First-principles data

tetragonal SrSmCoO4 (space group I4mm) | r2SCAN+U | volume of the unit cell (Z = 2) 170.2 Å³ | volume per atom 12.16 Å³
Nb2MoW (space group Ama2) | HSE06 | unit-cell volume 270.7 Å³ | number of formula units Z 4 | volume per atom 16.92 Å³
RhCu2Al (space group P4/mmm) | PBEsol | unit cell volume 49.73 Å³ | number of atoms in the cell 4
orthorhombic GeC (space group Iba2) | HSE06 | cell volume V (16 atoms) 181.7 Å³ | volume per atom 11.36 Å³
cubic La2O3 (space group Ia-3) | r2SCANh | unit cell volume 1468 Å³ | number of atoms in the cell 80
rhombohedral Y2ScFe9 (space group R-3m) | r2SCAN | volume of the conventional unit cell (hexagonal axes) 551.5 Å³ | number of atoms in the cell 36
Ba8LaYC10 (space group P4) | r2SCAN | conventional cell volume 470.7 Å³ | number of atoms in the cell 20
PbGeO2 (space group P4mm) | rev-vdW-DF2 | volume of the conventional unit cell 66.04 Å³ | number of atoms in the cell 4
trigonal ordered W0.25Mo0.75SeS (space group P3m1) | r2SCAN+rVV10 | conventional cell volume 231.8 Å³ | number of atoms in the cell 12
B3 BeSe | SevenNet-0 (machine-learned potential) | cell volume 139.9 Å³ | number of formula units Z 4
tetragonal ordered In0.5Al0.5P (space group P-4m2) | revTPSS | cell volume (4 atoms) 92.04 Å³
tetragonal SrMgO2 (space group P4/mmm) | AM05 | unit-cell volume (Z = 1) 55.82 Å³
CaCu5-type LaNi5 (space group P6/mmm) | vdW-DF-cx | cell volume 82.74 Å³ | number of formula units Z 1
trigonal SnSi2Ge3 (space group P3m1) | LDA | conventional cell volume 137.8 Å³ | number of atoms in the cell 6
trigonal LaPr4GaH4 (space group P-3m1) | PBEsol | unit-cell volume (Z = 1) 214.5 Å³ | volume per atom 21.45 Å³
rhombohedral SrCaS2 (space group R-3m) | r2SCAN+SOC | unit cell volume (hexagonal axes) 303.5 Å³ | number of formula units Z 3 | volume per atom 25.29 Å³
rhombohedral ordered Ga0.2In0.6Al0.2N (space group R3m) | SevenNet-0 (machine-learned potential) | volume of the conventional unit cell (hexagonal axes) 422.1 Å³ | number of atoms in the cell 30
rhombohedral BaNiBr6 (space group R-3m) | optB86b-vdW | unit cell volume (hexagonal axes) 671.5 Å³ | number of formula units Z 3 | volume per atom 27.98 Å³
monoclinic MnO(OH) (space group Cc) | r2SCAN+U+rVV10 | unit cell volume 147.5 Å³ | number of atoms in the cell 16
TaGa2O4 (space group Imma) | SevenNet-0 (machine-learned potential) (remark: doubtful: it relaxed to a cell whose proportions differ from the given one's by over 8%) | volume of the conventional unit cell (28 atoms) 441.8 Å³
rhombohedral Sb2Se2Te (space group R3m) | MACE-MPA-0+D3(BJ) (machine-learned potential) | unit cell volume (hexagonal axes, Z = 3) 419.0 Å³ | volume per atom 27.93 Å³
rhombohedral BaScSe2 (space group R-3m) | r2SCAN | conventional cell volume (hexagonal axes, Z = 3) 321.8 Å³ | volume per atom 26.82 Å³
SrNiPb2 (space group Cmcm) | vdW-DF-cx | volume of the conventional unit cell 417.3 Å³ | number of atoms in the cell 16
monoclinic Ni2SnSe3 (space group P2_1) | r2SCAN | cell volume V (Z = 2) 220.7 Å³ | volume per atom 18.39 Å³
hexagonal HfNb3Al2C2 (space group P6_3/mmc) | r2SCAN | unit cell volume (Z = 4) 479.4 Å³
monoclinic Hf6C5 (space group C2/m) | r2SCAN | unit cell volume (Z = 2) 300.3 Å³
cubic GeH4 (space group I-43m) | r2SCAN+D3(BJ) (remark: doubtful: two programs disagree under rev-vdW-DF2) | volume of the conventional unit cell 138.5 Å³ | number of atoms in the cell 10 | volume per atom 13.85 Å³
Heusler LuCo2Sn | r2SCAN | volume of the unit cell (Z = 4) 257.3 Å³ | volume per atom 16.08 Å³
orthorhombic HfTi3N (space group Amm2) | PBEsol | unit-cell volume 152.4 Å³ | number of atoms in the cell 10
LaCu4Pd (space group F-43m) | PBEsol | cell volume (Z = 4) 359.1 Å³
orthorhombic Ra2Nb2O7 (space group Cmc2_1) | r2SCAN | unit cell volume 705.3 Å³ | number of atoms in the cell 44
AlAgF6 (space group R-3) | PBEsol | unit cell volume (hexagonal axes, Z = 3) 286.7 Å³ | volume per atom 11.95 Å³